Computed values

compound, symmetry, case, theory, remark, result
ScIrBi, F-43m, -, r²SCAN, -, minimum Ir–Bi interatomic distance 2.79 Å; minimum Sc–Ir interatomic distance 2.79 Å
C16H15N2O3P, P-1, -, r²SCAN+rVV10, -, E_hull 192 meV per atom; cohesion energy 5.12 eV per atom; crystal density 1.49 g/cm^3
Mg8In2Sn, C2/m, -, r²SCAN, -, elastic stiffness constant C44 19.9 GPa; elastic stiffness constant C55 16.0 GPa; elastic stiffness constant C66 22.2 GPa; elastic stiffness constant C15 1.7 GPa; elastic stiffness constant C25 2.3 GPa; elastic stiffness constant C35 -0.8 GPa
Sr2Ca4Te3Se3, C2/m, -, GGA-PBEsol, -, bulk modulus K 43 GPa
Al2Mo3O12, Pbcn, Al 2p3/2 core level, HSE, -, BE relative to the VBM 70.89 eV
BaV2O6, C2/m, "neutral vanadium vacancy defect (Va_V), 27-atom supercell, referenced to the pure elements", GGA-PBEsol, -, formation energy E_f 10.9 eV
EuLuPd2, P4/mmm, -, r²SCAN, -, saturation magnetization 0.96 T; spin polarization P at the Fermi energy 28 %
LaPdF6, P-1, -, r²SCAN, -, me* 6.90 m_e
Ga12Al6O2N13As3, P3, long dopant–dopant distance, AM05, -, DOS within ~0.4 eV of EF 0.100 states/eV per atom
amorphous In41Zn31Ga28 oxide, -, -, r²SCAN+rVV10, a learned potential made the glass, mass per unit volume 6.105 g/cm^3; Young's modulus E 103.580 GPa; cation coordination number (mean) 4.922; bond length averaged over all bonds 2.046 Å; formation energy E_f -1.777 eV per atom
CuScSnTe3, P2_1/m, -, r²SCAN+rVV10, -, valence-band separation Ev1 − Ev2 0.00 eV
Sr2BN2F, Pnma, "B on N's site, site 4c at 0.32 0.25 0.73", r²SCAN with HSE06 band edges, -, number of unpaired electrons per defect of charge +2 0.00; number of unpaired electrons per defect of charge +1 1; number of unpaired electrons per defect of charge 0 2; number of unpaired electrons per defect of charge -1 1; number of unpaired electrons per defect of charge -2 0.00